DFT results

PBEsol predicts that GaAl3Se6 in Cm has a cell volume of 437.6 Å³ and a number of formula units Z of 2.
optB86b-vdW gives AlB2-type MgB2 in P6/mmm a cell volume of 28.71 Å³ and a number of atoms in the cell of 3.
rigid-ion Morse (force field) predicts that SnSiO4 in #65 has a cell volume of 121.0 Å³, a number of formula units Z of 2 and a volume per atom of 10.08 Å³.
SevenNet-0 (machine-learned potential) gives Mg6O4SeS in #164 a cell volume (12 atoms) of 151.5 Å³.
PBEsol predicts that Mg4HgPbSe4Te2 in Cm has a cell volume of 726.4 Å³ and a number of formula units Z of 2.
SCAN predicts that monoclinic zinc diarsenide has a cell volume (Z = 8) of 556.6 Å³.
r2SCAN predicts that ZrTa2Ge3 in #62 has a cell volume of 413.0 Å³, a number of atoms in the cell of 24 and a volume per atom of 17.21 Å³.
LDA gives LuNi in #62 a cell volume of 137.3 Å³ and a number of formula units Z of 4.
r2SCAN+U gives Cr2TcAsO6 in #1 a cell volume of 114.2 Å³ and a number of formula units Z of 1.
HSE06 predicts that Sc3Al2AgSe8 in #160 has a cell volume (hexagonal axes) of 1003 Å³ and a number of formula units Z of 3.
GFN1-xTB (tight binding) gives hcp iridium in #194 a cell volume of 30.82 Å³, a number of atoms in the cell of 2 and a volume per atom of 15.41 Å³.
PBEsol predicts that LiCuIn2F8 in #12 has a cell volume of 312.0 Å³, a number of formula units Z of 2 and a volume per atom of 13.00 Å³.
PBEsol predicts that Nb6CN2 in #162 has a cell volume (Z = 1) of 120.4 Å³ and a volume per atom of 13.38 Å³.
r2SCAN predicts that HgPdP2O7 in C2/c has a cell volume (44 atoms) of 611.6 Å³ and a volume per atom of 13.90 Å³.
PET-MAD-S 1.6 (machine-learned potential) predicts that MgCu in #123 has a cell volume of 30.41 Å³, a number of atoms in the cell of 2 and a volume per atom of 15.21 Å³.
r2SCAN gives CoSiGe in #216 a cell volume (Z = 4) of 161.5 Å³.